{"formula": "GaMg₄Sr", "sg": "Cmcm, No. 63", "xc": "r2SCAN meta-GGA", "wavelength (dip in reflectance) [nm]": 740, "reflectance (dip in reflectance) [%]": 60}